Calculated properties

Within PBEsol, cubic Ba-Co-In compound BaCoIn3 (space group Pm-3m, cubic) is found to have a unit-cell volume of 123.9 Å³ and a number of formula units Z of 1.
Within HSE06, trigonal Mg-Au-Zn-Sn compound MgAu2ZnSn (space group P3m1, trigonal) is found to have a unit-cell volume (5 atoms) of 99.70 Å³.
Within r²SCAN+rVV10, monoclinic nickel cobalt selenide (Ni5CoSe12) (space group C2/m, monoclinic) is found to have a unit-cell volume (Z = 2) of 671.0 Å³.
hexagonal potassium niobium telluride (KNbTe2) (space group P-6m2, hexagonal) was studied in r2SCAN, where its unit-cell volume (Z = 1) equals 113.7 Å³ and its volume per atom equals 28.43 Å³.
triclinic C8H4Cl2N2S2 (space group P-1, triclinic) was studied in r²SCAN+rVV10, where its unit-cell volume equals 977.0 Å³ and its number of formula units Z equals 4.
rhombohedral ordered Al1.25Ga0.75NAs (space group R3m, rhombohedral) was studied in r2SCAN, where its unit-cell volume (hexagonal axes, 48 atoms) equals 777.7 Å³.
Within r2SCAN, monoclinic O6 Si1 Ti2 (space group P2, monoclinic) is found to have a unit-cell volume of 769.9 Å³, a number of formula units Z of 7 and a volume per atom of 12.22 Å³.
KTe4 (space group P21/c) was studied in r²SCAN+rVV10, where its unit-cell volume equals 761.2 Å³ and its number of atoms in the cell equals 20.
Within PBE, Ga4PAs3 (space group Fmm2) is found to have a unit-cell volume (32 atoms) of 744.4 Å³.
spinel CdFe2O4 (space group Fd-3m, cubic) was studied in r²SCAN+rVV10, where its unit-cell volume equals 655.2 Å³ and its number of atoms in the cell equals 56.
Within PBE+D3, monoclinic double perovskite Sr2YNbO6 is found to have a unit-cell volume of 281.2 Å³ and a number of atoms in the cell of 20.
Within r2SCAN, hexagonal lithium cobalt silicide (Li2CoSi3) (space group P6_3/mmc, hexagonal) is found to have a unit-cell volume (12 atoms) of 156.2 Å³.
tetragonal cobalt silver tin selenide (CoAg2SnSe4) (space group I-4, tetragonal) was studied in PET-OMat-S (machine-learned potential) (remark: not the ground state), where its unit-cell volume (Z = 2) equals 423.2 Å³.
CdPbO3 (space group R-3c) was studied in PBEsol, where its unit-cell volume (hexagonal axes, Z = 6) equals 429.6 Å³.
MoVS4 (space group P-6m2) was studied in PBE+D3(BJ), where its unit-cell volume (Z = 1) equals 101.2 Å³.
Within r²SCAN+SOC, LaAgSi (space group I41md) is found to have a unit-cell volume of 285.9 Å³ and a number of atoms in the cell of 12.
monoclinic O4 S3 Zn3 (space group P2_1, monoclinic) was studied in PBE, where its unit-cell volume (20 atoms) equals 317.2 Å³ and its volume per atom equals 15.86 Å³.
Within r²SCAN+D3(BJ)-ATM, hexagonal Mg-Hf-Zn compound Mg2HfZn6 (space group P6/mmm, hexagonal) is found to have a unit-cell volume (Z = 1) of 145.5 Å³.
Within r2SCAN, rhombohedral O6 Sc2 Si1 Zn1 (space group R3, rhombohedral) is found to have a unit-cell volume (hexagonal axes) of 321.9 Å³ and a number of atoms in the cell of 30.
Sc5Ge2Te2 (space group Cmce) was studied in r2SCAN, where its unit-cell volume equals 790.6 Å³ and its number of atoms in the cell equals 36.
hexagonal ruthenium tungsten phosphide (RuWP2) (space group P6_3/mmc, hexagonal) was studied in PBEsol, where its unit-cell volume (Z = 2) equals 112.5 Å³.
CaBe13 (space group Fm-3c) was studied in r2SCAN, where its unit-cell volume (Z = 8) equals 1076 Å³.
trigonal Cd3 Se2 Te1 (space group P3m1, trigonal) was studied in PBEsol+U+D4, where its unit-cell volume (Z = 1) equals 176.6 Å³ and its volume per atom equals 29.43 Å³.
Within r2SCAN, AgC4N3 (space group Fdd2) is found to have a unit-cell volume (64 atoms) of 1048 Å³.
Within PBEsol, ZnMnSeTe (space group Pm) is found to have a unit-cell volume of 81.68 Å³ and a number of atoms in the cell of 4.
Within WC, GaInN2 (space group P-4m2) is found to have a unit-cell volume of 54.45 Å³, a number of atoms in the cell of 4 and a volume per atom of 13.61 Å³.
Within r2SCAN, Ba5In3HfTa3O18 (space group P2/m) is found to have a unit-cell volume (Z = 2) of 853.2 Å³.
orthorhombic europium nickel antimonide (EuNiSb) (space group Pnma, orthorhombic) was studied in PBE+U, where its unit-cell volume equals 268.9 Å³ and its number of atoms in the cell equals 12.
Within BLYP, trigonal Cd4 Mg2 S3 Se3 (space group P3m1, trigonal) is found to have a unit-cell volume (12 atoms) of 341.3 Å³ and a volume per atom of 28.44 Å³.
Within PBEsol, orthorhombic O4 Pb1 Si1 (space group C222_1, orthorhombic) is found to have a unit-cell volume of 355.8 Å³ and a number of atoms in the cell of 24.
Within r2SCAN, tetragonal Cl4 F1 Pa1 (space group I4/m, tetragonal) is found to have a unit-cell volume of 368.3 Å³ and a number of atoms in the cell of 12.
tetragonal copper iron selenide (CuFeSe2) (space group P-42m, tetragonal) was studied in PBEsol, where its unit-cell volume equals 157.7 Å³ and its number of formula units Z equals 2.